compound, method, A_{100}/A_total [%], exposure percentage of the dominant crystal planes [%]
PtAl2 (C1) with Al richness of 0.35, PBE surface energies in the Wulff construction, 0.906, 66.3